ThPtIn in P-62m by PBEsol + spin-orbit coupling => superconducting transition temperature for μ* = 0.10 0.26 K, superconducting transition temperature for μ* = 0.16 0.00 K
La2CuSb4 in P-4m2 by DFT-r2SCAN => superconducting transition temperature for μ* = 0.10 0.36 K, superconducting transition temperature for μ* = 0.16 0.00 K
LaPdHg in P-62m by DFT-r2SCAN => superconducting transition temperature for μ* = 0.10 1.4 K, superconducting transition temperature for μ* = 0.16 0.49 K
Pt5ZnAs in P4/mmm by DFT-r2SCAN => superconducting transition temperature for μ* = 0.10 0.32 K, superconducting transition temperature for μ* = 0.16 0.00 K
CuGeAsTe in R3m by PBEsol + spin-orbit coupling => superconducting transition temperature for μ* = 0.10 0.00 K, superconducting transition temperature for μ* = 0.16 0.00 K